First-principles data

compound; space group; theory; spin magnetisation [T]
MnZn3Zr4; P4/mmm, no. 123; r²SCAN+SOC; 0.14